Computed values

According to HSE06 hybrid DFT, Rb2CaMgSb2 [P-4m2] has a calculated smallest direct gap of 1.813 eV, a shear modulus (Hill average) of 12.09 GPa, a Young's modulus (Hill average) of 30.32 GPa, an elastic constant C11 of 44.01 GPa, an elastic constant C12 of 8.96 GPa and an elastic constant C13 of 12.55 GPa. According to HSE06 hybrid DFT, MgCu2GeS2Te2 [#5] has a calculated smallest direct gap of 1.415 eV. At the HSE06 hybrid DFT level, Rb2CaZnF6 [Fm-3m] shows a calculated smallest direct gap of 8.374 eV. According to optB86b-vdW, a sheet of Mg2SeI2 [P-3m1] (3 layers) has a calculated smallest direct gap of 2.900 eV.